crystal  space group  system  method  result
ordered Hg₀.₂Cd₀.₈S  I4̄, tetragonal  -  HSE06 hybrid DFT  theoretical Eg (direct) 1.77 eV
Ba₃CaGe₂O₈  P3̄m1, trigonal  CB electrons  r2SCAN+SOC  Seebeck coefficient at 900 K and a carrier concentration of 1e+18 cm⁻³ -526 μV K⁻¹; Seebeck coefficient at 900 K and a carrier concentration of 1e+19 cm⁻³ -330 μV K⁻¹; Seebeck coefficient at 900 K and a carrier concentration of 1e+20 cm⁻³ -150 μV K⁻¹